Calculated properties

| Compound | Symmetry | Case | Method | Remark | Result |
|---|---|---|---|---|---|
| LaRh2Al9 | I41/amd | - | DFT-r2SCAN | - | imaginary dielectric function ε2 (interband only) at 3 eV 16; imaginary dielectric function ε2 (interband only) at 5 eV 9.5 |
| HfIrSn | F-43m | - | DFT-HSE06 | - | bulk modulus 160 GPa |
| Co3MnN4 | I-42m | - | DFT-r2SCAN | - | abs. cross section per particle volume (small sphere in water, 400–700 nm) 16 μm²/μm³; abs. cross section per particle volume (small sphere in water, 700–1350 nm) 4.5 μm²/μm³ |
| full-Heusler Fe2TaAl | Fm-3m | - | DFT-r2SCAN | - | average volume per atom 12.6 Å³ per atom |
| Sr2IrZn6 | P-3m1 | - | DFT-r2SCAN | - | real part of the dielectric function at 633 nm -6.5; imaginary part of the dielectric function at 633 nm 17 |
| Cu19Sn16 | P1 | - | DFT-r2SCAN | - | shear modulus G 43 GPa; modulus of elasticity in tension 111 GPa |
| NiPtCu6 | P4/mmm | - | DFT-r2SCAN | - | electronic density of states at the Fermi level N(EF) 0.46 per eV per atom |
| LiNbBr6 | R-3 | - | r2SCAN+rVV10 | - | E_hull 35 meV atom⁻¹; energy of cohesion 3.32 eV atom⁻¹; ρ 4.40 g/cm³ |
| wurtsalt ZnZrN2 | P3m1 | - | DFT-r2SCAN | signs depend on the cell's orientation | electrooptic constant r22 2.23 pm/V; electrooptic constant r51 1.73 pm/V; electrooptic constant r13 -0.72 pm/V; electrooptic constant r33 0.41 pm/V |
| Cs2MgNp2S6 | C2/m | - | DFT-HSE06 | - | calculated smallest valence-to-conduction band separation at the same k-point 2.57 eV |
| Ba5Sb2OSe | P4/mmm | (001) surface plane, outermost layer Ba, subsurface Sb, from the bulk band edges | DFT-HSE06 | - | E_vac − E_VBM 3.23 eV |
| SrZrTe4 | Cmcm | - | r2SCAN+rVV10 | - | ħω_p (intraband, unscreened) 2.56 eV; lowest bare plasma energy over all polarisations 0.98 eV; energy of the lowest-lying plasmon 15.26 eV; fraction of incident sunlight absorbed by an opaque specimen 58 %; light transmittance τv of a 10 nm layer 38 %; energy width ΔE of the hyperbolic window 0.25 eV |